Simulation summary

| formula | symmetry | case | theory | remark | largest ratio of power factor to scattering time at room temperature [×10¹⁰ W/(m K² s)] | largest ratio of power factor to scattering time at 600 K [×10¹⁰ W/(m K² s)] | largest ratio of power factor to scattering time at 900 K [×10¹⁰ W/(m K² s)] |
|---|---|---|---|---|---|---|---|
| CaPtSi3 | I4mm | electrons | r2SCAN+SOC | The undoped crystal's own electrons and holes change the coefficient by 10 μV/K or more up to 10²¹ per cm³ at 300 K, up to 10²¹ at 600 K and up to 10²¹ at 900 K, and the second set's often at heavier doping and lower temperature too. Those values hang on the overlap, and on giving electrons and holes the same relaxation time | 0.069 | 0.30 | 0.70 |